compound; expt.; theory; result
tellurobismuthite (Bi2Te3); cohesive energy 2.34 eV per atom (heats of formation), formation enthalpy -77.4 kJ/mol (298 K); the RPA on formation and cohesion (on r2SCAN's orbitals); "E_coh (RPA) 2.59 eV per atom; formation energy in the random phase approximation -0.248 eV per atom"
B1 TiC; cohesive energy 7.3 eV per atom (rock salt); the RPA on formation and cohesion (on r2SCAN's orbitals); E_coh (RPA) 6.75 eV per atom